Calculated properties

With DFT-LDA, we obtain for tetragonal MnAgZnIn (space group P4mm, #99) (-1.5% uniaxial strain along [110]) (remark: doubtful) a degree of spin polarisation around E$_F$ of -42.02 %. With r2SCAN meta-GGA, we obtain for Fe substituting for V in Zr2TiVN4 (space group R3m) (1 in 4) a degree of spin polarisation around E$_F$ of 13.56 %, a net spin magnetization integrated over the cell of 8.82 μ_B and a largest local magnetic moment (spin contribution) of 3.416 μ_B.